DFT results

Calculations on monoclinic Li2CrS3 (C2/c) with r2SCAN yield a plasma energy ħω_p of 0.85 eV, an rms electron group velocity at EF of 1.48 ×10⁵ m/s, a product of electrical resistivity ρ and carrier mean free path λ of 115 ×10⁻¹⁶ Ω m², a minimum unscreened plasma frequency of 0.79 eV, a largest principal plasma frequency of 0.94 eV and a ρλ product along the best axis of 105 ×10⁻¹⁶ Ω m².
Calculations on hexagonal YPtP (P6_3/mmc) with r2SCAN yield a plasma energy ħω_p of 3.93 eV, an rms electron group velocity at EF of 5.19 ×10⁵ m/s, a product of electrical resistivity ρ and carrier mean free path λ of 18.3 ×10⁻¹⁶ Ω m², a minimum unscreened plasma frequency of 3.03 eV, a largest principal plasma frequency of 4.31 eV and a ρλ product along the best axis of 16.4 ×10⁻¹⁶ Ω m².
With r2SCAN, we obtain for monoclinic BaAg2Zn3 (C2/m) a plasma energy ħω_p of 4.11 eV, an rms electron group velocity at EF of 5.91 ×10⁵ m/s, a product of electrical resistivity ρ and carrier mean free path λ of 19.1 ×10⁻¹⁶ Ω m², a minimum unscreened plasma frequency of 2.11 eV, a largest principal plasma frequency of 5.05 eV and a ρλ product along the best axis of 13.3 ×10⁻¹⁶ Ω m².
Calculations on Sc6NbIn5 (Cmmm) with r2SCAN yield a plasma energy ħω_p of 2.34 eV, an rms electron group velocity at EF of 2.54 ×10⁵ m/s, a product of electrical resistivity ρ and carrier mean free path λ of 24.9 ×10⁻¹⁶ Ω m², a minimum unscreened plasma frequency of 2.15 eV, a largest principal plasma frequency of 2.61 eV and a ρλ product along the best axis of 20.7 ×10⁻¹⁶ Ω m².
With r²SCAN+rVV10, we obtain for monoclinic Ba2LaTe3 (C2/m) a plasma energy ħω_p of 2.91 eV, an rms electron group velocity at EF of 5.82 ×10⁵ m/s, a product of electrical resistivity ρ and carrier mean free path λ of 34.5 ×10⁻¹⁶ Ω m², a minimum unscreened plasma frequency of 2.71 eV, a largest principal plasma frequency of 3.00 eV and a ρλ product along the best axis of 32.3 ×10⁻¹⁶ Ω m².
Calculations on tetragonal Ba2RhPt3Sn4 (P-4m2) with r2SCAN yield a plasma energy ħω_p of 4.03 eV, an rms electron group velocity at EF of 5.43 ×10⁵ m/s, a product of electrical resistivity ρ and carrier mean free path λ of 17.1 ×10⁻¹⁶ Ω m², a minimum unscreened plasma frequency of 2.49 eV, a largest principal plasma frequency of 4.61 eV and a ρλ product along the best axis of 12.9 ×10⁻¹⁶ Ω m².
Calculations on V3Mn4Al (Pmmm) with r2SCAN yield a plasma energy ħω_p of 3.78 eV, an rms electron group velocity at EF of 4.60 ×10⁵ m/s, a product of electrical resistivity ρ and carrier mean free path λ of 17.3 ×10⁻¹⁶ Ω m², a minimum unscreened plasma frequency of 3.55 eV, a largest principal plasma frequency of 4.00 eV and a ρλ product along the best axis of 16.1 ×10⁻¹⁶ Ω m².
With r2SCAN, we obtain for monoclinic Nb8W2Mo (C2/m) a plasma energy ħω_p of 6.09 eV, an rms electron group velocity at EF of 5.13 ×10⁵ m/s, a product of electrical resistivity ρ and carrier mean free path λ of 7.51 ×10⁻¹⁶ Ω m², a minimum unscreened plasma frequency of 5.94 eV, a largest principal plasma frequency of 6.26 eV and a ρλ product along the best axis of 7.18 ×10⁻¹⁶ Ω m².
With r2SCAN, we obtain for hexagonal TmZn5 (P6_3/mmc) a plasma energy ħω_p of 3.15 eV, an rms electron group velocity at EF of 5.09 ×10⁵ m/s, a product of electrical resistivity ρ and carrier mean free path λ of 27.3 ×10⁻¹⁶ Ω m², a minimum unscreened plasma frequency of 3.13 eV, a largest principal plasma frequency of 3.16 eV and a ρλ product along the best axis of 27.2 ×10⁻¹⁶ Ω m².
With r2SCAN, we obtain for tetragonal FeRh8 (I4/mmm) a plasma energy ħω_p of 4.97 eV, an rms electron group velocity at EF of 3.15 ×10⁵ m/s, a product of electrical resistivity ρ and carrier mean free path λ of 7.10 ×10⁻¹⁶ Ω m², a minimum unscreened plasma frequency of 4.85 eV, a largest principal plasma frequency of 5.20 eV and a ρλ product along the best axis of 6.28 ×10⁻¹⁶ Ω m².
With r2SCAN, we obtain for rhombohedral Sc2AuAl3 (R-3m) a plasma energy ħω_p of 4.74 eV, an rms electron group velocity at EF of 5.05 ×10⁵ m/s, a product of electrical resistivity ρ and carrier mean free path λ of 11.8 ×10⁻¹⁶ Ω m², a minimum unscreened plasma frequency of 4.58 eV, a largest principal plasma frequency of 5.04 eV and a ρλ product along the best axis of 10.4 ×10⁻¹⁶ Ω m².
Calculations on orthorhombic YMg14Fe (Amm2) with r2SCAN yield a plasma energy ħω_p of 3.89 eV, an rms electron group velocity at EF of 5.20 ×10⁵ m/s, a product of electrical resistivity ρ and carrier mean free path λ of 18.9 ×10⁻¹⁶ Ω m², a minimum unscreened plasma frequency of 2.71 eV, a largest principal plasma frequency of 4.48 eV and a ρλ product along the best axis of 15.1 ×10⁻¹⁶ Ω m².
Calculations on tetragonal MnRh2Zn (P4/mmm) with r2SCAN yield a plasma energy ħω_p of 3.36 eV, an rms electron group velocity at EF of 3.24 ×10⁵ m/s, a product of electrical resistivity ρ and carrier mean free path λ of 15.7 ×10⁻¹⁶ Ω m², a minimum unscreened plasma frequency of 3.34 eV, a largest principal plasma frequency of 3.41 eV and a ρλ product along the best axis of 15.6 ×10⁻¹⁶ Ω m².
With r2SCAN, we obtain for tetragonal Sc2TiAlN (P4/mmm) a plasma energy ħω_p of 3.06 eV, an rms electron group velocity at EF of 3.44 ×10⁵ m/s, a product of electrical resistivity ρ and carrier mean free path λ of 18.6 ×10⁻¹⁶ Ω m², a minimum unscreened plasma frequency of 2.96 eV, a largest principal plasma frequency of 3.26 eV and a ρλ product along the best axis of 16.0 ×10⁻¹⁶ Ω m².
Calculations on rhombohedral Sb3As2 (R-3m) with r²SCAN+rVV10 yield a plasma energy ħω_p of 10.01 eV, an rms electron group velocity at EF of 15.0 ×10⁵ m/s, a product of electrical resistivity ρ and carrier mean free path λ of 7.56 ×10⁻¹⁶ Ω m², a minimum unscreened plasma frequency of 9.99 eV, a largest principal plasma frequency of 10.05 eV and a ρλ product along the best axis of 7.38 ×10⁻¹⁶ Ω m².
Calculations on tetragonal Mg4Ga5Sn (P4/mmm) with r2SCAN yield a plasma energy ħω_p of 8.00 eV, an rms electron group velocity at EF of 11.6 ×10⁵ m/s, a product of electrical resistivity ρ and carrier mean free path λ of 9.46 ×10⁻¹⁶ Ω m², a minimum unscreened plasma frequency of 6.81 eV, a largest principal plasma frequency of 8.53 eV and a ρλ product along the best axis of 8.61 ×10⁻¹⁶ Ω m².